Computed values

1. Sc3OsO in Cmcm: r2SCAN meta-GGA L* value 73, a* value 0.00, b* (CIELAB color) -3, C*<sub>ab</sub> 3
2. Sr<sub>2</sub>NiScPO<sub>3</sub> in P4/nmm: r2SCAN meta-GGA L* value 50, a* value -5, b* (CIELAB color) 8, C*<sub>ab</sub> 9
3. La<sub>4</sub>YSb<sub>5</sub> in I4/m: r2SCAN+rVV10 L* value 67, a* value -1, b* (CIELAB color) -1, C*<sub>ab</sub> 1
4. TiRh<sub>5</sub>Zn<sub>2</sub> in I4/mmm: r2SCAN meta-GGA L* value 85, a* value 0.00, b* (CIELAB color) -1, C*<sub>ab</sub> 1
5. In<sub>3</sub>Bi<sub>2</sub> in C2/c: r2SCAN+rVV10 L* value 86, a* value 1, b* (CIELAB color) -1, C*<sub>ab</sub> 2
6. Fe4Zn in I4/m: r2SCAN meta-GGA L* value 78, a* value 2, b* (CIELAB color) 3, C*<sub>ab</sub> 3
7. YPd<sub>6</sub>Zn in P4/mmm: r2SCAN meta-GGA L* value 77, a* value -3, b* (CIELAB color) -6, C*<sub>ab</sub> 7
8. L12 FePt3 in Pm-3m: r2SCAN meta-GGA L* value 87, a* value 1, b* (CIELAB color) 1, C*<sub>ab</sub> 2
9. Zn3Al in C2/m: r2SCAN meta-GGA L* value 91, a* value 8, b* (CIELAB color) 1, C*<sub>ab</sub> 8
10. La<sub>2</sub>PdPt<sub>4</sub>Sn<sub>3</sub> in P-4m2: r2SCAN meta-GGA L* value 76, a* value -2, b* (CIELAB color) 9, C*<sub>ab</sub> 9
11. Mg<sub>2</sub>Ag<sub>5</sub>Zn<sub>2</sub> in P-6m2: r2SCAN meta-GGA L* value 91, a* value -1, b* (CIELAB color) 9, C*<sub>ab</sub> 9
12. Mg<sub>2</sub>IrSn<sub>2</sub> in C2/m: r2SCAN meta-GGA L* value 75, a* value 2, b* (CIELAB color) 0.00, C*<sub>ab</sub> 2
13. Ir<sub>4</sub>Cu<sub>2</sub>B<sub>3</sub> in Amm2: r2SCAN meta-GGA L* value 74, a* value -1, b* (CIELAB color) -2, C*<sub>ab</sub> 2
14. Zr2Co in Cmcm: r2SCAN meta-GGA L* value 80, a* value -2, b* (CIELAB color) 2, C*<sub>ab</sub> 2
15. Sr<sub>3</sub>Ag<sub>4</sub>Sb<sub>4</sub> in Immm: r2SCAN+rVV10 L* value 72, a* value -3, b* (CIELAB color) -3, C*<sub>ab</sub> 4
16. YPtAl<sub>3</sub> in Pnma: r2SCAN meta-GGA L* value 76, a* value 2, b* (CIELAB color) 4, C*<sub>ab</sub> 5